Task: estimate the r²SCAN+rVV10 result for C₁₁H₁₄N₂OS [#2].
Answer: m*_DOS (electrons) 6.6 m₀, conduction band effective density of states Nc at 300 K 4.3e+20 cm^-3, ΔE to next CB 0.00 eV, hole effective mass 15 m₀, mdh* 11 m₀ and NV (300 K) 8.9e+20 cm^-3

Task: estimate the r²SCAN result for Ba₂GdO₆Pa [#225].
Answer: m*_DOS (electrons) 41 m₀, conduction band effective density of states Nc at 300 K 6.6e+21 cm^-3, splitting between the lowest CB and the next like-spin CB 0.46 eV, absolute energy difference between the majority- and minority-spin conduction band edges 0.00 eV, hole effective mass 0.95 m₀ and mdh* 4.1 m₀

Q: What does r²SCAN+U give for CaO₄V₂ [#70]?
A: The m*_DOS (electrons) is 4.3 m₀, the conduction band effective density of states Nc at 300 K is 2.2e+20 cm^-3, the splitting between the lowest CB and the next like-spin CB is 0.13 eV, the hole effective mass is 9.4 m₀, the mdh* is 7.8 m₀ and the NV (300 K) is 5.5e+20 cm^-3.

Q: What does r²SCAN give for LiCdScF6 [P-31c]?
A: The m*_DOS (electrons) is 0.72 m₀, the conduction band effective density of states Nc at 300 K is 1.5e+19 cm^-3, the ΔE to next CB is 1.01 eV, the hole effective mass is 3.3 m₀, the mdh* is 9.9 m₀ and the NV (300 K) is 7.8e+20 cm^-3.

Q: What does r²SCAN+rVV10 give for Cs8AmO6 [R-3]?
A: The m*_DOS (electrons) is 0.62 m₀, the conduction band effective density of states Nc at 300 K is 1.2e+19 cm^-3, the splitting between the lowest CB and the next like-spin CB is 0.32 eV, the hole effective mass is 11 m₀, the mdh* is 7.1 m₀ and the NV (300 K) is 4.7e+20 cm^-3.

Task: estimate the r²SCAN result for Ag₂F₆Hf [#136].
Answer: m*_DOS (electrons) 0.59 m₀, conduction band effective density of states Nc at 300 K 1.1e+19 cm^-3, ΔE to next CB 1.12 eV, hole effective mass 12 m₀, mdh* 10 m₀ and NV (300 K) 8.4e+20 cm^-3

Q: What does r²SCAN+rVV10 give for RbTlRuBr6 [P312]?
A: The m*_DOS (electrons) is 2.2 m₀, the conduction band effective density of states Nc at 300 K is 8.5e+19 cm^-3, the ΔE to next CB is 1.42 eV, the hole effective mass is 5.8 m₀, the mdh* is 12 m₀ and the NV (300 K) is 9.9e+20 cm^-3.

Q: What does r²SCAN+U give for Cs₂O₉P₂V₂ [#2]?
A: The m*_DOS (electrons) is 7.3 m₀, the conduction band effective density of states Nc at 300 K is 4.9e+20 cm^-3, the splitting between the lowest CB and the next like-spin CB is 0.24 eV, the mdh* is 27 m₀, the NV (300 K) is 3.5e+21 cm^-3 and the energy offset ΔE to the next same-spin valence band is 0.07 eV.

Task: estimate the r²SCAN+rVV10 result for RbAgSeCl6 [P312].
Answer: m*_DOS (electrons) 6.4 m₀, conduction band effective density of states Nc at 300 K 4.1e+20 cm^-3, ΔE to next CB 0.06 eV, hole effective mass 14 m₀, mdh* 15 m₀ and NV (300 K) 1.5e+21 cm^-3

Q: What does r²SCAN give for K2RhAgH6 [P-3m1]?
A: The m*_DOS (electrons) is 1.5 m₀, the conduction band effective density of states Nc at 300 K is 4.5e+19 cm^-3, the ΔE to next CB is 0.79 eV, the hole effective mass is 1.7 m₀, the mdh* is 6.4 m₀ and the NV (300 K) is 4e+20 cm^-3.

Task: estimate the r²SCAN+U+rVV10 result for RbBiMnCl6 [P-31c].
Answer: m*_DOS (electrons) 1.1 m₀, conduction band effective density of states Nc at 300 K 3e+19 cm^-3, splitting between the lowest CB and the next like-spin CB 0.00 eV, absolute energy difference between the majority- and minority-spin conduction band edges 0.07 eV, hole effective mass 19 m₀ and mdh* 11 m₀

Q: What does r²SCAN give for LiS₄TlY₂ [#63]?
A: The m*_DOS (electrons) is 0.94 m₀, the conduction band effective density of states Nc at 300 K is 2.3e+19 cm^-3, the ΔE to next CB is 0.00 eV, the hole effective mass is 0.83 m₀, the mdh* is 0.90 m₀ and the NV (300 K) is 2.2e+19 cm^-3.

Q: What does r²SCAN+U give for K2SrU2O7 [I4/mmm]?
A: The m*_DOS (electrons) is 13 m₀, the conduction band effective density of states Nc at 300 K is 1.2e+21 cm^-3, the splitting between the lowest CB and the next like-spin CB is 0.00 eV, the mdh* is 36 m₀, the NV (300 K) is 5.5e+21 cm^-3 and the energy offset ΔE to the next same-spin valence band is 0.00 eV.

Q: What does r²SCAN give for Sr2Pb2ErCu3O8 [P4/mmm]?
A: The m*_DOS (electrons) is 1.6 m₀, the conduction band effective density of states Nc at 300 K is 4.9e+19 cm^-3, the splitting between the lowest CB and the next like-spin CB is 0.00 eV, the hole effective mass is 0.58 m₀, the mdh* is 2.7 m₀ and the NV (300 K) is 1.1e+20 cm^-3.

Task: estimate the r²SCAN result for tetragonal strontium magnesium molybdate.
Answer: m*_DOS (electrons) 2.8 m₀, conduction band effective density of states Nc at 300 K 1.2e+20 cm^-3, ΔE to next CB 0.56 eV, hole effective mass 2.2 m₀, mdh* 8.2 m₀ and NV (300 K) 5.9e+20 cm^-3

Q: What does r²SCAN+U+rVV10 give for Cl₅Cs₂FV [#107]?
A: The m*_DOS (electrons) is 9.5 m₀, the conduction band effective density of states Nc at 300 K is 7.3e+20 cm^-3, the splitting between the lowest CB and the next like-spin CB is 0.00 eV, the hole effective mass is 13 m₀, the mdh* is 7.6 m₀ and the NV (300 K) is 5.2e+20 cm^-3.